DFT results

Within PBE+D3(BJ), a two-dimensional crystal of SnGe₂S₃Se₃ [P31m] (1 layer) is found to have a cleaving energy of 0.35 J/m².
A two-dimensional crystal of InTeI [P2₁/c] (1 layer) was studied in PBE+D3(BJ), where its cleaving energy equals 0.24 J/m².
Within PBE+D3(BJ), a sheet of PtS2 [P-3m1] (1 layer) is found to have a cleaving energy of 0.58 J/m².
A two-dimensional crystal of ScNbPS₂ [R3m] (3 layers) was studied in PBE+D3(BJ), where its cleaving energy equals 0.57 J/m².
Within r²SCAN+rVV10, a sheet of 2H-WTe2 [P63/mmc] (4 layers) is found to have a cleaving energy of 0.38 J/m².
A two-dimensional crystal of CdI2-type MgI₂ [P-3m1] (2 layers) was studied in r²SCAN+D3(BJ), where its cleaving energy equals 0.19 J/m².
A two-dimensional crystal of WMoSe₃Te [Pmn2₁] (1 layer) was studied in PBE+D3(BJ), where its cleaving energy equals 0.58 J/m².
Within r²SCAN+D4, a two-dimensional crystal of γ-GaSe (3 layers) is found to have a cleaving energy of 0.24 J/m².
Within r²SCAN+D3(BJ), a sheet of AgNO2 [Imm2] (1 layer) is found to have a cleaving energy of 0.61 J/m².
Within r²SCAN+rVV10, a two-dimensional crystal of 2H graphite (C) (1 layer) is found to have a cleaving energy of 0.36 J/m².
Within PBE+D3(BJ), a two-dimensional crystal of NbSSe [R3m] (3 layers) is found to have a cleaving energy of 0.61 J/m².
A sheet of W2S3Se [Cm] (3 layers) was studied in PET-OMAD-S+D3(BJ) (machine-learned potential), where its cleaving energy equals 0.95 J/m².
A two-dimensional crystal of Cd₂AsI [P3m1] (3 layers) was studied in PET-OMAD-S+D3(BJ) (machine-learned potential), where its cleaving energy equals 0.39 J/m².
Within PET-OMat-S+D3(BJ) (machine-learned potential), a two-dimensional crystal of LaOBiS₂ [P4/nmm] (1 layer) is found to have a cleaving energy of 0.65 J/m².
A two-dimensional crystal of ordered Hf₀.₇₅Zr₀.₂₅Se₂ [C2/m] (1 layer) was studied in PBE+D3(BJ), where its cleaving energy equals 0.44 J/m².
Within PBE+D3(BJ), a two-dimensional crystal of Hf₃S₅Se [Cm] (2 layers) is found to have a cleaving energy of 0.41 J/m².
Within PET-OMat-S+D3(BJ) (machine-learned potential), a sheet of MoSeTe [P-3m1] (3 layers) is found to have a cleaving energy of 0.58 J/m².
A two-dimensional crystal of β-GaS [P6₃/mmc] (4 layers) was studied in DFT (LDA), where its cleaving energy equals 0.17 J/m².
A two-dimensional crystal of ordered InSe₀.₅S₀.₅ [R3m] (2 layers) was studied in PET-OMAD-S+D3(BJ) (machine-learned potential), where its cleaving energy equals 0.50 J/m².
Within PET-OMAD-S+D3(BJ) (machine-learned potential), a two-dimensional crystal of ordered In₀.₅Ga₀.₅S [R3m] (2 layers) is found to have a cleaving energy of 0.46 J/m².
Within PET-OMat-S+D3(BJ) (machine-learned potential), a two-dimensional crystal of ordered SnS₁.₅Se₀.₅ [Pm] (1 layer) is found to have a cleaving energy of 0.32 J/m².
Within PET-MAD-S 1.6+D3(BJ) (machine-learned potential), a two-dimensional crystal of ordered Hf₀.₇₅Ti₀.₂₅Se₂ [C2/m] (2 layers) is found to have a cleaving energy of 0.37 J/m².
Within rev-vdW-DF2, a sheet of orthorhombic GeS [Pnma] (3 layers) is found to have a cleaving energy of 0.49 J/m².
A sheet of BiSbBr6 [R3] (1 layer) was studied in PBE+D3(BJ), where its cleaving energy equals 0.18 J/m².
Within PET-MAD-S 1.6+D3(BJ) (machine-learned potential), a sheet of HfZrSe4 [P21/m] (2 layers) is found to have a cleaving energy of 0.34 J/m².
Within PBE+D3(BJ), a two-dimensional crystal of P-Cu₂WS₄ (1 layer) is found to have a cleaving energy of 0.38 J/m².
A two-dimensional crystal of In₆Se₅S [Cm] (2 layers) was studied in r²SCAN+D3(BJ), where its cleaving energy equals 0.26 J/m².
Within PBE+D3(BJ), a two-dimensional crystal of Sc₂Sb₂S₃Te₃ [Cm] (2 layers) is found to have a cleaving energy of 0.38 J/m².
A sheet of BAs [P63/mmc] (4 layers) was studied in rev-vdW-DF2, where its cleaving energy equals 0.31 J/m².
Within PBE+D3(BJ), a two-dimensional crystal of Bi₂Sb₂SeTe₅ [C2/m] (1 layer) is found to have a cleaving energy of 0.45 J/m².
Within PET-OMAD-S+D3(BJ) (machine-learned potential), a two-dimensional crystal of BiSbSe₂Te [R3m] (1 layer) is found to have a cleaving energy of 0.70 J/m².
Within PBE+D3(BJ), a two-dimensional crystal of VSSe [P3m1] (2 layers) is found to have a cleaving energy of 0.58 J/m².